Computed values

When TlScZr2O6 (space group Amm2) is calculated with DFT (PBE), the cell volume V (Z = 2) is 408.8 Å³. We ran DFT (PBE) on Tb3Ni3Bi4 (space group I-43d, no. 220) and found that its unit cell volume (40 atoms) is 917.2 Å³. When δ-YH2 (space group Fm-3m) is calculated with PBE+D3, the unit cell volume (12 atoms) is 136.8 Å³ and the volume per atom is 11.40 Å³. When NaTaSe2 (space group P-6m2, no. 187) is calculated with optB88-vdW, the unit cell volume (Z = 1) is 83.35 Å³. We ran PBEsol+D3(BJ) on Cs3Mg3Br5Cl4 (space group P-1, no. 2) and found that its unit cell volume is 417.1 Å³ and its number of atoms in the cell is 15. We ran r2SCAN meta-GGA on Sc3RhN (space group Cmcm, no. 63) and found that its volume of the conventional unit cell (Z = 4) is 322.6 Å³. When Nb3Au (space group Pm-3n) is calculated with SevenNet-l3i5 (machine-learned potential), the volume of the conventional unit cell (Z = 2) is 145.3 Å³ and the volume per atom is 18.16 Å³. We ran r2SCAN meta-GGA on InP and found that its cell volume is 206.1 Å³ and its number of formula units Z is 4.